Crystal; Space group; System; Theory; Remark; Result
Cd5Hg3S8; P3m1; P3m1 order with 38% unlike pairs; HSE06; -; "calculated minimum direct energy gap 1.136 eV; median of the energy distribution of optical transitions 5.781 eV"
rock-salt uranium monoxide; -; -; vdW-DF2; -; m_spin(U) 1.81 Bohr magnetons
ordered Mg₀.₅Zn₀.₅O; Pmc2₁; -; r²SCAN; -; "hole polaron binding energy (Fröhlich model) 308 meV; Fröhlich polaron binding energy E_p (electron) 86 meV"
Cu₁₀ZnFe₄Sn₅S₂₀; I-42m; -; r²SCAN; -; "slope of E_g versus pressure 18.4 meV/GPa; calculated band gap volume deformation potential -1.41 eV; relative change in magnetic moment per unit volumetric strain, (dM/M)/(dV/V) 0.18; hydrostatic bulk modulus 76.6 GPa"
ordered ZnSnP₁.₅Sb₀.₅; C2; Si substituting for Sb (SiSb), substituted fraction x = 1/4; r2SCAN+D3(BJ)-ATM; doubtful: it includes the strain energy of another functional's geometry; ΔE_sub 1.03 eV
LaAuSn; P6₃/mmc; -; r²SCAN; -; "La 5d partial density of states at the Fermi level per eV per La atom 0.47; La 4f partial density of states at the Fermi level per eV per La atom 0.029; Au 5d partial density of states at the Fermi level per eV per Au atom 0.034; Sn 5s partial density of states at the Fermi level per eV per Sn atom 0.005; Sn 5p partial density of states at the Fermi level per eV per Sn atom 0.066"
NbNiZn₂; I4/mmm; -; r2SCAN + spin-orbit coupling; -; "orbital moment μ_L of Ni for spins parallel to the c axis 0.041 Bohr magnetons; local orbital moment on Ni for spin quantisation along the a axis 0.028 Bohr magnetons"
Sc₂Au₂Cd₃; R-3m; (0001) biaxial strain, ε = -3.6%; MS-B86bl; -; electronic DOS in a window of about ±0.2 eV centered on the Fermi energy 0.463 states/eV per atom
BaCu₃Zn₂; P6/mmm; -; r²SCAN; -; "CIE L* 86; CIE 1976 a* coordinate 3; color parameter b* 20; CIELAB chroma C* 20"
ZrNbTe₄; C2/m; -; r²SCAN; -; ΔE_f -0.76 eV atom⁻¹
HfTaW; Imma; -; r²SCAN; -; "Hf 5d partial density of states at the Fermi level per eV per Hf atom 1.48; Ta 5d partial density of states at the Fermi level per eV per Ta atom 0.93; W 5d partial density of states at the Fermi level per eV per W atom 0.54"
RbCdBrCl₂; P4/mmm; -; r2SCAN+rVV10; -; ΔE_f -1.67 eV atom⁻¹